According to HSEsol, Nb₄ZnAlN₂ (P6̄m2, No. 187) has a density of states within about 0.2 eV of the Fermi level of 0.319 states/eV per atom.
At the DFT-r2SCAN level, YRu2Ga3 (Cmcm) shows a mean Bader basin volume (Y) of 16.3 Å³, a mean Bader basin volume (Ru) of 19.9 Å³ and a mean Bader basin volume (Ga) of 15.8 Å³.
At the DFT-r2SCAN level, KGaCr₂O₈ (C2/m, No. 12) shows a mean electron effective mass of 3.80 electron masses.
At the HISS level, MgAg5 (F-43m) shows a density of states within about 0.2 eV of the Fermi level of 0.306 states/eV per atom.
According to WC, TaPt₂ (Immm, No. 71) has a lowest optical phonon at the zone centre (negative if imaginary) of 111.1 cm⁻¹.
At the r2SCAN+rVV10 level, a Mo₂N(001)/Au(100) junction shows a work of separation of 2.85 J/m², a shortest distance across of 2.42 Å and a contact potential of -1.40 eV.
According to DFT-r2SCAN, Co2Ge (P4/nmm) has a field gradient Vzz (Ge) of -4.28 ×10²¹ V/m², a field gradient's asymmetry (Ge) of 0.00, a quadrupole coupling size (Ge) of 20.3 MHz and a highest NQR line (Ge) of 3.38 MHz.
At the DFT-r2SCAN level, La₂Al₂GeS₈ (Cmc2₁, No. 36) shows a quadrupole coupling size (Al) of 4.07 MHz, a highest NQR line (Al) of 1.16 MHz, a field gradient Vzz (Ge) of 4.67 ×10²¹ V/m², a field gradient's asymmetry (Ge) of 0.72, a quadrupole coupling size (Ge) of 22.1 MHz and a highest NQR line (Ge) of 3.53 MHz.
At the PET-MAD-S 1.6 (machine-learned potential) level, MgCdZn2Te4 (R3m) shows a shear modulus (Hill average) of 17.77 GPa, a Young's modulus (Hill average) of 46.56 GPa, an elastic constant C11 of 68.16 GPa, an elastic constant C12 of 27.97 GPa, an elastic constant C13 of 24.58 GPa and an elastic constant C33 of 78.23 GPa.
According to DFT-r2SCAN, ZnNpO₄ (Cmmm, No. 65) has a hole mass (along b) of 19 m_e, a hole mass (along c) of 29 m_e and a hole mass (along a) of 46 m_e.
At the r2SCAN+rVV10 level, a PtCoO₂(0001)/NaH(100) junction shows a shortest distance across of 1.57 Å and an interface dipole of 4.64 eV.
According to DFT-r2SCAN, yttrium niobate (P2/c, No. 13) (300 K) has a frequency below which heat is carried (50%) of 85 cm-1 and a frequency below which heat is carried (90%) of 284 cm-1.
At the r2SCAN+rVV10 level, gallium(III) sulfide (I4₁md, No. 109) (600 K) shows a cubic forces at classical thermal displacements percent of harmonic of 25, a four phonon percent of heat carrying phonons scattering of 27 and a tunnelling percent of conductivity of 8.
At the r2SCAN+rVV10 level, Y₆BiAs₃P₂ (C2/m, No. 12) shows an interband ε2 (3 eV) of 10 and an interband ε2 (5 eV) of 9.3.
At the DFT-r2SCAN level, BaGeSi₃O₉ (P6̄c2, No. 188) shows a r2SCAN gap without the coupling of 4.84 eV.
At the DFT-r2SCAN level, Fe₂HfGe (Fm3̄m, No. 225) shows an energy above hull of 275 meV/atom, a cohesive energy of 5.04 eV/atom, a density of 11.51 g/cm³ and a formation energy with spin-orbit coupling of -0.148 eV/atom.